DFT results

* Mg3Pt4In [I4/mmm]: r2SCAN meta-GGA electronic density of states N(EF) with SO coupling 0.20 per eV per atom
* U3Ir3Sb4 [I-43d]: r2SCAN meta-GGA electronic density of states N(EF) with SO coupling 0.62 per eV per atom
* Sc3RuPt2 [P-3m1]: r2SCAN meta-GGA electronic density of states N(EF) with SO coupling 0.62 per eV per atom, cohesion energy calculated with SO coupling 5.82 eV per atom
* LaPt3S4 [Pm-3n]: r2SCAN meta-GGA electronic density of states N(EF) with SO coupling 0.47 per eV per atom, cohesion energy calculated with SO coupling 4.93 eV per atom